Simulation summary

Crystal  Space group  System  Method  Calculated band gap [eV]
Ti(SO4)2  Pnma  -  HSE06  3.85
orthorhombic Sr2Cu3O5  Cmmm  +1.6% [100] uniaxial strain  PBEsol  0.00